Simulation summary

Ga7S10 in R32 / r²SCAN / mean Ga on-site force constant 180 N/m / mean S on-site force constant 151 N/m